{"formula": "Ti₄Si₃Ge", "sg": "C2/m, No. 12", "xc": "PET-OMat-S (machine-learned potential)", "unit cell volume [Å³]": 481.8, "number of formula units Z": 4, "volume per atom [Å³]": 15.06}
{"formula": "La₂Rh₄NiAs₃", "sg": "P4̄m2, No. 115", "xc": "GGA-PBEsol", "unit cell volume (Z = 1) [Å³]": 176.3}
{"formula": "Hf₂ZrTiO₈", "sg": "I4̄2m, No. 121", "xc": "GGA-PBEsol", "unit cell volume [Å³]": 258.0, "number of formula units Z": 2}
{"formula": "LiZrIrSn", "sg": "F4̄3m, No. 216", "xc": "r²SCAN", "unit cell volume [Å³]": 281.8, "number of formula units Z": 4}
{"formula": "211 MAX phase Nb₂AlC", "xc": "GGA-PBE", "unit cell volume [Å³]": 117.2, "number of formula units Z": 2}
{"formula": "Cu₂MnAl Heusler alloy", "xc": "MS2", "unit cell volume [Å³]": 202.6, "number of atoms in the cell": 16, "volume per atom [Å³]": 12.66}
{"formula": "AgAl₄Si", "sg": "R3̄m, No. 166", "xc": "r²SCAN", "unit cell volume (hexagonal axes, 18 atoms) [Å³]": 327.0}
{"formula": "PtAg", "sg": "P6₃/mmc, No. 194", "xc": "HSE", "unit cell volume (4 atoms) [Å³]": 64.32}